Computed values

According to r²SCAN+rVV10, InPSe2S2 in #1 has an elastic constant (C44) of 22.6 GPa, an elastic constant (C55) of 22.0 GPa, an elastic constant (C66) of 13.9 GPa, an elastic constant (C14) of 2.4 GPa, an elastic constant (C15) of -1.6 GPa and an elastic constant (C16) of -0.8 GPa.

According to DFT (r2SCAN), Mg2ScNbN4 in P2/m has an elastic constant (C44) of 153 GPa, an elastic constant (C55) of 121 GPa, an elastic constant (C66) of 141 GPa, an elastic constant (C15) of 24.9 GPa, an elastic constant (C25) of -26.5 GPa and an elastic constant (C35) of -31.1 GPa.

According to r²SCAN+rVV10, C20H30Cl2O2P2Pt in #2 has an elastic constant (C24) of 2.9 GPa, an elastic constant (C25) of 1.6 GPa, an elastic constant (C26) of -2.0 GPa, an elastic constant (C34) of -0.5 GPa, an elastic constant (C35) of 1.0 GPa and an elastic constant (C36) of -0.6 GPa.

According to r²SCAN+U, MnCa5O6 in #12 has an elastic constant (C44) of 76.5 GPa, an elastic constant (C55) of 78.1 GPa, an elastic constant (C66) of 76.9 GPa, an elastic constant (C15) of 0.5 GPa, an elastic constant (C25) of -1.7 GPa and an elastic constant (C35) of -0.1 GPa.

According to DFT (r2SCAN), zavaritskite (BiOF) has an elastic constant (C11) of 177 GPa, an elastic constant (C12) of 76.3 GPa, an elastic constant (C13) of 70.8 GPa, an elastic constant (C33) of 131 GPa, an elastic constant (C44) of 17.9 GPa and an elastic constant (C66) of 59.3 GPa.

According to DFT (r2SCAN), ZnPdIrTi in #119 has an elastic constant (C11) of 276 GPa, an elastic constant (C12) of 165 GPa, an elastic constant (C13) of 181 GPa, an elastic constant (C33) of 272 GPa, an elastic constant (C44) of 109 GPa and an elastic constant (C66) of 131 GPa.

At the DFT (r2SCAN) level, AuCuAg2F6 in #2 shows an elastic constant (C24) of -3.8 GPa, an elastic constant (C25) of 1.0 GPa, an elastic constant (C26) of 3.4 GPa, an elastic constant (C34) of 1.3 GPa, an elastic constant (C35) of 17.2 GPa and an elastic constant (C36) of 7.3 GPa.

According to DFT (r2SCAN), HgAg2SiSeS3 in #8 has an elastic constant (C44) of 21.5 GPa, an elastic constant (C55) of 17.0 GPa, an elastic constant (C66) of 10.2 GPa, an elastic constant (C15) of 0.8 GPa, an elastic constant (C25) of 2.0 GPa and an elastic constant (C35) of 1.7 GPa.

At the DFT (r2SCAN) level, Mg3Pd12Bi in P4/mmm shows an elastic constant (C11) of 177 GPa, an elastic constant (C12) of 124 GPa, an elastic constant (C13) of 131 GPa, an elastic constant (C33) of 170 GPa, an elastic constant (C44) of 65.7 GPa and an elastic constant (C66) of 61.7 GPa.

At the DFT (r2SCAN) level, CdGeAsP in #9 shows an elastic constant (C46) of -0.3 GPa.

At the r²SCAN+rVV10 level, V2BaO2F8 in #2 shows an elastic constant (C45) of -1.6 GPa, an elastic constant (C46) of -3.4 GPa and an elastic constant (C56) of -3.8 GPa.

At the DFT (r2SCAN) level, GaNi2Ca2 in #71 shows an elastic constant (C11) of 131 GPa, an elastic constant (C12) of 52.1 GPa, an elastic constant (C13) of 35.4 GPa, an elastic constant (C22) of 93.6 GPa, an elastic constant (C23) of 28.8 GPa and an elastic constant (C33) of 91.6 GPa.

According to r²SCAN+rVV10, NbPd2Te3 in P21/m has an elastic constant (C11) of 43.2 GPa, an elastic constant (C12) of 29.0 GPa, an elastic constant (C13) of 28.5 GPa, an elastic constant (C22) of 70.3 GPa, an elastic constant (C23) of 34.3 GPa and an elastic constant (C33) of 86.0 GPa.

According to DFT (r2SCAN), ZnNiCoGe in #216 has an elastic constant (C11) of 226 GPa, an elastic constant (C12) of 141 GPa and an elastic constant (C44) of 95.8 GPa.

According to DFT (r2SCAN), BaCr10S16 in P-1 has an elastic constant (C24) of -3.5 GPa, an elastic constant (C25) of 0.1 GPa, an elastic constant (C26) of 0.2 GPa, an elastic constant (C34) of -12.7 GPa, an elastic constant (C35) of 0.0 GPa and an elastic constant (C36) of 0.0 GPa.

According to r²SCAN+U, Sr3Fe2TeO9 in P-3m1 has an elastic constant (C11) of 267 GPa, an elastic constant (C12) of 101 GPa, an elastic constant (C13) of 84.8 GPa, an elastic constant (C33) of 288 GPa, an elastic constant (C44) of 70.4 GPa and an elastic constant (C14) of 20.2 GPa.

According to r²SCAN+rVV10, ordered Sr0.5Ca0.5S in #166 has an elastic constant (C11) of 107 GPa, an elastic constant (C12) of 29.8 GPa, an elastic constant (C13) of 37.7 GPa, an elastic constant (C33) of 101 GPa, an elastic constant (C44) of 48.0 GPa and an elastic constant (C14) of 11.5 GPa.

According to r²SCAN+rVV10, OsK2COBr5 in #62 has an elastic constant (C11) of 21.9 GPa, an elastic constant (C12) of 13.2 GPa, an elastic constant (C13) of 10.2 GPa, an elastic constant (C22) of 35.3 GPa, an elastic constant (C23) of 14.8 GPa and an elastic constant (C33) of 28.7 GPa.

At the r²SCAN+rVV10 level, Cd4CsAs3 in #123 shows an elastic constant (C11) of 78.7 GPa, an elastic constant (C12) of 17.3 GPa, an elastic constant (C13) of 18.4 GPa, an elastic constant (C33) of 43.5 GPa, an elastic constant (C44) of 14.5 GPa and an elastic constant (C66) of 17.6 GPa.

At the DFT (r2SCAN) level, Li4SeO5 in #15 shows an elastic constant (C11) of 161 GPa, an elastic constant (C12) of 53.7 GPa, an elastic constant (C13) of 22.3 GPa, an elastic constant (C22) of 106 GPa, an elastic constant (C23) of 61.7 GPa and an elastic constant (C33) of 133 GPa.

At the DFT (r2SCAN) level, Os2TmSi2 in #139 shows an elastic constant (C11) of 302 GPa, an elastic constant (C12) of 116 GPa, an elastic constant (C13) of 141 GPa, an elastic constant (C33) of 277 GPa, an elastic constant (C44) of 85.3 GPa and an elastic constant (C66) of 118 GPa.

According to r²SCAN+rVV10, SnAgLaTe3 in #11 has an elastic constant (C44) of 16.2 GPa, an elastic constant (C55) of 15.8 GPa, an elastic constant (C66) of 42.0 GPa, an elastic constant (C15) of -6.6 GPa, an elastic constant (C25) of -2.3 GPa and an elastic constant (C35) of -10.4 GPa.

At the r²SCAN+rVV10 level, GaMnBa2Te5 in #36 shows an elastic constant (C44) of 8.7 GPa, an elastic constant (C55) of 24.3 GPa and an elastic constant (C66) of 17.1 GPa.

According to DFT (r2SCAN), Sc6Sb2Te3Se in C2/m has an elastic constant (C46) of -9.8 GPa.